DFT results

compound, symmetry, method, result
Pb2 S1 Se1, R-3m, DFT-PBEsol, volume of the unit cell (hexagonal axes) 323.2 Å³; number of atoms in the cell 12
Al1 As1 O4, Cmmm, DFT-HSE06, unit-cell volume (12 atoms) 107.0 Å³
Cs3 I9 Sb2, P-3m1, DFT-r2SCAN, conventional cell volume 665.1 Å³; number of atoms in the cell 14; volume per atom 47.51 Å³
calcium nickel oxide Ca₃NiO₄, R-3c, DFT-PBEsol, "unit cell volume (hexagonal axes, Z = 6) 615.0 Å³"